PET-OMat-S (machine-learned potential) predicts that Co3PtSi4 (No. 146) has a cell volume V (hexagonal axes) of 283.5 Å³ and a number of formula units Z of 3.
PET-OMat-S (machine-learned potential) predicts that MnSnAs2O8 (No. 12) has a unit-cell volume (Z = 2) of 325.7 Å³.
DFT-r2SCAN gives BaSc5Ru4 (No. 129) a volume of the unit cell (20 atoms) of 468.8 Å³ and a volume per atom of 23.44 Å³.
HSE06+D3 predicts that fluorite-type SrCl2 (No. 225) has a unit-cell volume of 338.8 Å³ and a number of atoms in the cell of 12.
AM05 predicts that YNbO4 (No. 13) has a unit cell volume (Z = 2) of 144.6 Å³.
r2SCAN+rVV10 predicts that Cs2NaAlSb2 (No. 72) has a cell volume V of 874.6 Å³ and a number of formula units Z of 4.
DFT-r2SCAN predicts that KMgBi (No. 129) has a cell volume V (Z = 2) of 201.2 Å³ and a volume per atom of 33.53 Å³.
DFT-PBEsol predicts that MnNiCo6B4 (No. 38) has a conventional cell volume (Z = 2) of 202.2 Å³.
CHGNet 0.3.0+D3(BJ) (machine-learned potential) gives TiPtSi (Pnma) a unit cell volume of 173.1 Å³ and a number of formula units Z of 4.
SevenNet-l3i5 (machine-learned potential) predicts that Ag2MnN2 (P-3m1) has a conventional cell volume of 60.59 Å³ and a number of atoms in the cell of 5.
DFT-PBE predicts that FeYAsS (P4/nmm) has a unit-cell volume (Z = 2) of 158.2 Å³.
DFT-r2SCAN gives TbPdGe (No. 44) a unit cell volume of 702.4 Å³, a number of atoms in the cell of 36 and a volume per atom of 19.51 Å³.
r2SCAN+rVV10 gives Na3BP2 (P21/c) a cell volume (24 atoms) of 539.5 Å³ and a volume per atom of 22.48 Å³.
r2SCAN+rVV10 predicts that Pd5Bi2Te2 (P-6m2) has a conventional cell volume (18 atoms) of 378.5 Å³.
r2SCAN0 predicts that monoclinic GaTe (C2/m) has a volume of the conventional unit cell of 766.6 Å³, a number of formula units Z of 12 and a volume per atom of 31.94 Å³.
PET-OMat-S (machine-learned potential) gives PdCu2Si (I-4m2) a volume of the unit cell (8 atoms) of 102.5 Å³.